DFT results

crystal	space group	theory	result
La2AgPtO6	C2/m	DFT-r2SCAN	antiferromagnetic transition temperature 56 K; T_ord (mean field) 98 K; Curie-Weiss temperature θ_CW 41 K; spin-wave bandwidth 88 meV; maximum magnon velocity v_max 24 km/s
C4H8MnN2O6	C2/c	r²SCAN+U+rVV10	antiferromagnetic transition temperature 9.0 K; T_ord (mean field) 12 K; Curie-Weiss temperature θ_CW -13 K; spin-wave bandwidth 1.3 meV; maximum magnon velocity v_max 0.72 km/s; minimum magnon velocity v_min 0.57 km/s